Calculated properties

Q: What does PBEsol+D3(BJ) give for YAsSb [P4/nmm]?
A: The density of states N(E) averaged over approximately E$_F$ ± 0.4 eV is 0.607 states/eV per atom.

Task: estimate the r²SCAN+rVV10 result for RuAu$_2$O$_5$ [No. 74].
Answer: total magnetic moment per atom 0.00 Bohr magnetons per atom

Q: What does r²SCAN give for IrBaTl$_2$O$_6$ [No. 31]?
A: The electric field gradient V$_{zz}$ at Tl is -15.2 ×10²¹ V/m², the asymmetry parameter η of the Tl EFG tensor is 0.17, the electric field gradient V$_{zz}$ at Ba is -17.7 ×10²¹ V/m², the asymmetry parameter η of the Ba EFG tensor is 0.56, the magnitude of C$_Q$(Ba) is 101 MHz and the highest zero-field quadrupole resonance frequency of the Ba nuclei is 53.2 MHz.

Q: What does r²SCAN+rVV10 give for WSe$_2$(0001) with a K$_3$Sb(0001) overlayer?
A: The interfacial work of separation is 0.338 J m⁻², the shortest interatomic distance across the interface is 3.16 Å and the dipole-induced potential shift at the interface is -1.74 eV.

Task: estimate the HSE result for VP$_2$S$_6$ [No. 1].
Answer: theoretical bandgap energy 1.24 eV

Task: estimate the HSE06+SOC result for conduction electrons in Au$_7$Rb$_3$ [No. 65].
Answer: maximum power factor divided by relaxation time at 300 K 0.048 ×10¹⁰ W/(m K² s), maximum power factor divided by relaxation time at 600 K 0.12 ×10¹⁰ W/(m K² s) and maximum power factor divided by relaxation time at 900 K 0.052 ×10¹⁰ W/(m K² s)

Q: What does HSE give for Bi$_4$O$_7$ [No. 2] (remark: without LO-TO splitting)?
A: The maximum zone-center phonon frequency (no LO-TO splitting) is 684 cm⁻¹.

Task: estimate the r²SCAN result for CrCaBa$_2$N$_4$ [No. 59].
Answer: E above hull 96 meV/atom, crystal binding energy relative to isolated atoms 4.60 eV per atom and D$_{calc}$ 4.89 g cm⁻³

Task: estimate the r²SCAN result for Y3Fe2Si3 [Cmcm].
Answer: Bader partial charge averaged over Y sites 1.57 e, Bader partial charge averaged over Fe sites -0.38 e and Bader partial charge averaged over Si sites -1.32 e

Q: What does r²SCAN give for AuZr$_4$C$_3$ [No. 194]?
A: The σ$_{abs}$/V for a small spherical nanoparticle in water at λ = 400–700 nm is 16 μm²/μm³ and the σ$_{abs}$/V for a small spherical nanoparticle in water at λ = 700–1350 nm is 5.9 μm²/μm³.

Q: What does r²SCAN with HSE06 band edges give for the Ta$_2$Ni–6H-SiC(000$\bar{1}$) interface (remark: this method failed its lab check)?
A: The n-type barrier height is 1.03 eV and the p-type barrier height is 1.88 eV.

Q: What does HSE06+SOC give for CdZnSn2As4 [I-4]?
A: The electrical conductivity per relaxation time σ/τ of the undoped material at 300 K is 0.00018 ×10¹⁸ per Ω m s, the electrical conductivity per relaxation time σ/τ of the undoped material at 600 K is 0.037 ×10¹⁸ per Ω m s and the electrical conductivity per relaxation time σ/τ of the undoped material at 900 K is 0.27 ×10¹⁸ per Ω m s.

Task: estimate the r²SCANh result for SrZrAs$_2$O$_8$ [No. 12] (NM calculation).
Answer: volume per atom 14.9 A^3/atom

Q: What does r²SCAN+U give for CaFe$_2$P$_4$O$_{14}$ [No. 2]?
A: The 3d-projected electron count per Fe site in the occupied bands is 5.6, the barycentre of the filled part of the Fe 3d band referenced to the valence band edge E$_v$ is -5.65 eV, the 3p-projected electron count per P site in the occupied bands is 1.1, the barycentre of the filled part of the P 3p band referenced to the valence band edge E$_v$ is -5.35 eV, the 2p-projected electron count per O site in the occupied bands is 5.1 and the barycentre of the filled part of the O 2p band referenced to the valence band edge E$_v$ is -2.93 eV.

Q: What does HSE give for NaBrF2 [R-3m]?
A: The unit-cell parameter a is 3.789 Å, the unit cell dimension c is 17.86 Å, the D$_{calc}$ is 3.162 g cm⁻³, the mean distance to the closest neighbouring atom is 2.082 Å, the shortest F nearest-neighbour distance is 1.975 Å and the longest F–X distance (X = first-shell neighbor) is 1.975 Å.

Q: What does r²SCAN shifted to the HSE06 gap give for CoYbH$_3$ [No. 221]?
A: The direct optical absorption coefficient α at λ = 589 nm is 0.00 per μm and the η$_{max}$ of an ideal 0.5 μm thick solar cell (direct transitions only) is 8.2 %.

Q: What does r²SCAN with HSE06 band edges give for Ga on Zn's site in CuZnGaSe3 [Cm] (in the growth that favours it most)?
A: The defect formation energy with E$_F$ halfway between the VBM and CBM is 0.28 eV.

Q: What does r²SCAN give for GaInY$_2$C$_2$O$_2$ [No. 156] (1/1 SL) (remark: doubtful)?
A: The effective mass of electrons is 0.65 m₀.

Q: What does r²SCAN give for Cs2KBaPb2Po(CO3)2F3 [P3m1]?
A: The total magnetic moment per atom is 0.00 Bohr magnetons per atom.

Q: What does r²SCAN give for cadmium hexafluorozirconate [No. 225]?
A: The theoretical direct band gap deformation potential ∂E$_g$,dir/∂ln V is -7.25 eV and the bulk modulus −V(∂P/∂V) is 74.6 GPa.

Task: estimate the r²SCAN result for AmAg$_3$Se$_3$ [No. 148].
Answer: total magnetic moment per atom 0.86 Bohr magnetons per atom

Q: What does r²SCAN give for Ag$_5$BF$_8$ [No. 82]?
A: The ΔH$_f$ is -1.65 eV per atom.

Task: estimate the r²SCAN+U result for NiCsP$_3$O$_9$ [No. 146].
Answer: electron density-of-states effective mass 16 m₀, CB effective density of states at 300 K 1.6e+21 per cm³, energy distance to the next-lowest conduction band with the same spin orientation 0.00 eV, valence-band hole effective mass 17 m₀, valence band DOS mass 15 m₀ and N$_v$ at 300 K 1.4e+21 per cm³

Q: What does EAM (force field) give for Fe2Co3Pt [P-3m1] (+1.2% uniaxial strain along [0001])?
A: The volume per atom is 11.5 A^3/atom.

Task: estimate the r²SCAN result for Cu$_2$Pd$_2$TiHf$_2$As$_4$ [No. 6].
Answer: Hf-5d N(E$_F$) per eV per Hf atom 0.74, Ti-3d N(E$_F$) per eV per Ti atom 1.10, Pd-4d N(E$_F$) per eV per Pd atom 0.21, Cu-3d N(E$_F$) per eV per Cu atom 0.090, As-4s N(E$_F$) per eV per As atom 0.015 and As-4p N(E$_F$) per eV per As atom 0.14

Q: What does r²SCAN+rVV10 give for C14 Mn$_2$Hf?
A: The spin moment per Hf atom is 0.21 Bohr magnetons and the spin moment per Mn atom is 3.10 Bohr magnetons.

Task: estimate the r²SCAN+SOC result for SrPb(OH)2Br2 [Cm].
Answer: valence-band spin splitting Δ$_v$ 70 meV, valence-band spin-splitting coefficient α 0.27 eV Å and conduction-band spin splitting 160 meV

Q: What does r²SCAN with HSE06 band edges give for the sulfur vacancy in Cu$_4$Bi$_4$S$_9$ [No. 62] (multiplicity 4, Wyckoff letter c, fractional position 0.19, 0.25, 0.25) (remark: further charges may be stable)?
A: The 300 K emission peak width (FWHM) for capture of a VBM hole by the -2 charge state is 0.27 eV.

Q: What does HSE give for EuF3 [P-3m1]?
A: The theoretical E$_g$^dir is 5.15 eV.

Q: What does r²SCAN give for Ga$_9$Pd$_2$Yb$_3$ [No. 71]?
A: The density of states at the Fermi level is 0.56 per eV per atom.

Task: estimate the HSE result for Cs$_2$YbFeC$_6$N$_6$ [No. 225].
Answer: theoretical bandgap energy 2.57 eV

Q: What does r²SCAN+U+rVV10 give for Mn$_2$PbRbI$_8$ [No. 147]?
A: The manganese 3d band centre (filled states only, Fermi level at zero) is -3.74 eV, the 5p-projected electron count per I site in the occupied bands is 5.4 and the iodine 5p band centre (filled states only, Fermi level at zero) is -1.55 eV.